Simulation summary

Formula, Space group, Theory, Remark, Result
cubic HfH₂, -, MACE-MPA-0 (machine-learned potential), -, unit cell volume 105.1 Å³; number of atoms in the cell 12
Mg₃GeS₄, I4̄2m, r²SCAN, -, unit cell volume (16 atoms) 383.4 Å³; volume per atom 23.96 Å³
PdSe, P4₂/m, MACE-MPA-0 (machine-learned potential), -, unit cell volume (Z = 8) 334.9 Å³; volume per atom 20.93 Å³
La₃AgGeS₇, P6₃, MACE-MPA-0 (machine-learned potential), -, unit cell volume 565.3 Å³; number of atoms in the cell 24; volume per atom 23.55 Å³
Ca₃Hg₂Ga, P4/mmm, optB86b-vdW, -, unit cell volume 152.5 Å³; number of formula units Z 1
rock-salt RbI, -, PBEsol+D3, -, unit cell volume (8 atoms) 380.4 Å³
Ta₄CoP, P4/mcc, SevenNet-l3i5 (machine-learned potential), -, unit cell volume (Z = 2) 189.1 Å³
AgIn₂SbTe₂, Cm, r2SCAN+rVV10, -, unit cell volume (Z = 2) 408.8 Å³
MgTaPt₂, P4/mmm, r²SCAN, -, unit cell volume (4 atoms) 63.32 Å³; volume per atom 15.83 Å³
TaW₄Mo₄, I4/mmm, r²SCAN, -, unit cell volume (Z = 2) 287.8 Å³
K₂H₂SSe, P1̄, GGA-PBEsol, -, unit cell volume 282.8 Å³; number of atoms in the cell 12; volume per atom 23.56 Å³
Ti4Ta11, C2/m, GGA-PBEsol, -, unit cell volume (Z = 2) 521.7 Å³
InGaAl₄P₆, P3m1, GGA-PBEsol, -, unit cell volume (Z = 1) 254.0 Å³
CoNi₅In₂, I4/mmm, HSE, doubtful: it relaxed to a cell whose proportions differ from the given one's by over 8%, unit cell volume (Z = 2) 211.9 Å³
wurtzite CdTe, P6₃mc, Stillinger-Weber (force field), -, unit cell volume 137.7 Å³; number of atoms in the cell 4; volume per atom 34.43 Å³
CeNi₂P₂, I4/mmm, r²SCAN, -, unit cell volume 144.3 Å³; number of atoms in the cell 10
RbSrBi, P4/nmm, GGA-PBE, -, unit cell volume 293.7 Å³; number of atoms in the cell 6; volume per atom 48.95 Å³
Ca₃Ga₃N₅, P1̄, r²SCAN, -, unit cell volume 303.6 Å³; number of atoms in the cell 22
Ti₂N₂O, Cc, GGA-PBE, -, unit cell volume 212.7 Å³; number of formula units Z 4; volume per atom 10.64 Å³
PbSi3C3Sn, Cm, GGA-PBEsol, -, unit cell volume (Z = 2) 244.5 Å³
Sc5Ga3N8, R-3m, HSE, -, unit cell volume (hexagonal axes) 506.3 Å³; number of atoms in the cell 48; volume per atom 10.55 Å³
BaW₆O₁₂, I4/m, r²SCAN, -, unit cell volume 923.4 Å³; number of atoms in the cell 76
Cu₂HOI, Pnma, r²SCAN, -, unit cell volume 354.3 Å³; number of formula units Z 4; volume per atom 17.72 Å³
BaMnNi2AlAs2, I4/mmm, r²SCAN, -, unit cell volume (28 atoms) 524.7 Å³; volume per atom 18.74 Å³
krutaite (CuSe₂), -, PET-OMAD-S (machine-learned potential), -, unit cell volume 220.2 Å³; number of formula units Z 4; volume per atom 18.35 Å³
Zr₁₆SnSi₇, I422, r²SCAN, -, unit cell volume 952.3 Å³; number of formula units Z 2
Sr2NbVO6, I4/m, r2SCAN+U, -, unit cell volume 248.6 Å³; number of atoms in the cell 20
Zr2IrGa3, R-3m, r²SCAN, -, "unit cell volume (hexagonal axes, 18 atoms) 301.1 Å³"
Nb₂Os, P3̄m1, HSE12s, -, unit cell volume (Z = 2) 97.23 Å³
PdRh₂O₄, Fd3̄m, GGA-PBEsol, -, unit cell volume 653.3 Å³; number of atoms in the cell 56
Zn₄OS₃, P4̄3m, OFR2, -, unit cell volume (8 atoms) 137.6 Å³
HfZrSnS₆, P3m1, PBE+D3(BJ), -, unit cell volume 197.4 Å³; number of atoms in the cell 9; volume per atom 21.93 Å³